Computed values

We ran r²SCAN on Au7Sn2Ge2 (space group C2/m) and found that its PDOS(EF) of gold 5d orbitals per eV per atom of Au is 0.11, its PDOS(EF) of tin 5s orbitals per eV per atom of Sn is 0.13, its PDOS(EF) of tin 5p orbitals per eV per atom of Sn is 0.49, its PDOS(EF) of germanium 4s orbitals per eV per atom of Ge is 0.076 and its PDOS(EF) of germanium 4p orbitals per eV per atom of Ge is 0.46. We ran r²SCAN on Y2CoZn (space group P21/m) and found that its electric field gradient Vzz at Co is -3.25 ×10²¹ V/m², its η of the EFG at Co is 0.83, its Co quadrupolar coupling constant CQ (absolute value) is 33.0 MHz, its highest NQR transition frequency for Co is 6.55 MHz, its electric field gradient Vzz at Zn is 4.90 ×10²¹ V/m² and its η of the EFG at Zn is 0.10.